{"formula": "Sr3As2P", "sg": "P-62m", "xc": "r²SCAN", "volume of the conventional unit cell [Å³]": 360.8, "number of formula units Z": 2}
{"formula": "Sn2Cd2AsP3", "sg": "C2", "xc": "r²SCAN", "volume of the conventional unit cell [Å³]": 418.6, "number of formula units Z": 2}
{"formula": "LiGaTe2 (lithium gallium telluride)", "sg": "P41212", "xc": "r²SCAN", "volume of the conventional unit cell [Å³]": 502.4, "number of atoms in the cell": 16, "volume per atom [Å³]": 31.40}
{"formula": "Al2Ga2ZrC4", "sg": "P-3m1", "xc": "r²SCAN", "volume of the conventional unit cell (18 atoms) [Å³]": 218.9}